Simulation summary

CuFeS2 (space group I-42d) was studied in DFT (r2SCAN), where its volume of the conventional unit cell (16 atoms) equals 288.5 Å³. Within SevenNet-l3i5 (machine-learned potential), trigonal titanium iron aluminum oxide Ti4FeAl2O (space group P-3m1) is found to have a conventional cell volume (Z = 1) of 117.8 Å³ and a volume per atom of 14.73 Å³. Within DFT (r2SCAN), orthorhombic rubidium nickel oxide Rb3Ni2O4 (space group Cmcm) is found to have a unit-cell volume of 630.7 Å³ and a number of atoms in the cell of 36. Y11Al20RuO48 (space group F222) was studied in DFT (r2SCAN), where its volume of the conventional unit cell (Z = 4) equals 3453 Å³ and its volume per atom equals 10.79 Å³. Within r²SCAN+rVV10, rhombohedral nickel gallium aluminum sulfide Ni2GaAlS5 (space group R3m) is found to have a unit cell volume (hexagonal axes, Z = 3) of 487.6 Å³. rhombohedral As5 B1 Ga2 In2 (space group R3m) was studied in GFN1-xTB (tight binding), where its conventional cell volume (hexagonal axes) equals 680.1 Å³ and its number of formula units Z equals 3. Within r²SCAN+rVV10, tetragonal barium indium oxide Ba4InO (space group I41/a) is found to have a unit cell volume (24 atoms) of 1041 Å³. Within DFT (PBE), cubic rubidium cadmium fluoride RbCdF3 (space group Pm-3m) is found to have a volume of the unit cell (5 atoms) of 91.29 Å³. Within PET-OMat-S (machine-learned potential), monoclinic magnesium zinc cadmium telluride Mg3ZnCd2Te6 (space group Cm) is found to have a conventional cell volume (24 atoms) of 821.5 Å³. HfTaNbC3 (space group P3m1) was studied in MACE-MPA-0 (machine-learned potential), where its volume of the conventional unit cell (6 atoms) equals 69.82 Å³. Within r²SCAN+rVV10, cubic Ge3 N4 (space group I-43d) is found to have a volume of the unit cell (28 atoms) of 315.0 Å³. Na3TaTe4 (space group P-43m) was studied in DFT (r2SCAN), where its conventional cell volume (Z = 1) equals 432.6 Å³. Within hybrid DFT (HSE06), monoclinic Bi1 Na2 S2 Sc1 Se2 (space group P2/m) is found to have a volume of the unit cell (Z = 1) of 188.6 Å³ and a volume per atom of 23.58 Å³. Within PET-OMat-S (machine-learned potential), GeSSe (space group Cc) is found to have a conventional cell volume of 334.2 Å³ and a number of formula units Z of 4. tetragonal Al2 Ge1 Se1 (space group I-42d) was studied in DFT (PBEsol), where its cell volume equals 378.0 Å³, its number of formula units Z equals 4 and its volume per atom equals 23.62 Å³. tetragonal titanium tantalum vanadium carbide TiTaVC3 (space group I4mm) was studied in DFT (r2SCAN), where its conventional cell volume (Z = 2) equals 122.1 Å³. Within DFT (r2SCAN), orthorhombic calcium chromium zirconium nitride CaCrZr2N4 (space group Cmcm) is found to have a cell volume V of 404.2 Å³, a number of formula units Z of 4 and a volume per atom of 12.63 Å³. Within MACE-MPA-0 (machine-learned potential), orthorhombic barium strontium lead oxide BaSrPb2O6 (space group Imm2) is found to have a unit cell volume (20 atoms) of 317.9 Å³. Zr2N2S (space group P-3m1) was studied in DFT (PBEsol), where its volume of the conventional unit cell (Z = 1) equals 71.14 Å³. Within DFT (PBEsol), rhombohedral Pb2 S1 Se1 (space group R-3m) is found to have a conventional cell volume (hexagonal axes) of 323.3 Å³ and a number of formula units Z of 3. rhombohedral yttrium scandium indium nitride Y2ScInN4 (space group R-3m) was studied in SevenNet-l3i5 (machine-learned potential), where its volume of the unit cell (hexagonal axes, 24 atoms) equals 324.3 Å³. monoclinic As4 Se3 Te3 (space group Cm) was studied in HSE06+D3, where its conventional cell volume equals 511.6 Å³ and its number of atoms in the cell equals 20. monoclinic Pt2CuAl intermetallic (space group P2/m) was studied in MACE-MPA-0 (machine-learned potential), where its unit cell volume equals 57.93 Å³, its number of formula units Z equals 1 and its volume per atom equals 14.48 Å³. Within r²SCAN+rVV10, monoclinic B2 F7 K1 (space group C2) is found to have a unit cell volume of 269.6 Å³, a number of formula units Z of 2 and a volume per atom of 13.48 Å³.